Computed values

Within HSE06+D3, C2H7N3O2 [P-1, no. 2] is found to have a cell volume V of 217.3 Å³ and a number of atoms in the cell of 28. Within GGA-PBEsol, Sn7C3 [Cm, no. 8] is found to have a cell volume V of 472.7 Å³ and a number of atoms in the cell of 20. Within LDA, Ru2CaPbO6 [I-42m, no. 121] is found to have a cell volume V of 228.1 Å³, a number of atoms in the cell of 20 and a volume per atom of 11.41 Å³. InBSb2 [P-4m2, no. 115] was studied in r²SCAN, where its cell volume V equals 103.9 Å³ and its number of atoms in the cell equals 4.